{"formula": "Ti3S4Se2", "sg": "P3m1", "case": "neutral S vacancy (site 4 of 4), 36-atom cell", "xc": "r2SCAN", "average DOS within approximately ±0.4 eV of the Fermi level [states/eV per atom]": 0.440}
{"formula": "Y2Pt3AuAl4", "sg": "P-4m2", "case": "Ni substituting for Pt (4-fold site), 1 in 12", "xc": "PBEsol", "average DOS within approximately ±0.4 eV of the Fermi level [states/eV per atom]": 0.606}
{"formula": "Y2SeS", "sg": "R3m", "xc": "AM05", "average DOS within approximately ±0.4 eV of the Fermi level [states/eV per atom]": 0.268}
{"formula": "Al1 Nb2 Ta2 V1", "sg": "No. 12", "xc": "PBEsol", "average DOS within approximately ±0.4 eV of the Fermi level [states/eV per atom]": 0.962, "formation energy referenced to the R-3m phases of Nb2V3Al and Nb2Ta3Al [meV/atom]": -6.679}
{"formula": "B2 W3", "sg": "No. 127", "xc": "HSE06", "average DOS within approximately ±0.4 eV of the Fermi level [states/eV per atom]": 0.354}
{"formula": "MgAg2TeSe4", "sg": "Imma", "case": "+1% biaxial strain in the (010) plane", "xc": "r2SCAN", "remark": "doubtful: the k-mesh, or the interpolation on it, may be too coarse", "average DOS within approximately ±0.4 eV of the Fermi level [states/eV per atom]": 0.277}
{"formula": "Mg2PdAl", "sg": "P63/mmc", "xc": "r2SCAN", "average DOS within approximately ±0.4 eV of the Fermi level [states/eV per atom]": 0.299}